Calculated properties

Crystal & Space group & Functional & Remark & Directionally averaged linear coefficient of thermal expansion (CTE) at 300 K [×10⁻⁶ K⁻¹] & Grüneisen parameter at 300 K & Heat capacity Cp at 300 K [J/(mol K)] & Entropy at 298.15 K [J/(mol K)] & experiment \\
\hline
Pd & - & PBEsol & - & 10.28 & 2.211 & 25.60 & 35.89 & linear thermal expansion coefficient = 11.8 10⁻⁶/K (fcc, 293 K), Grüneisen parameter = 2.26, heat capacity = 25.9 J/(mol K) (273 to 373 K, 99.5% purity), standard entropy = 9.05 cal/(mol K) (298 K) \\
NaLi₃H₄ & Pm3̄m & PET-OMAD-S (machine-learned potential) & doubtful & -6.583 & -0.242 & 134.24 & 122.72 & - \\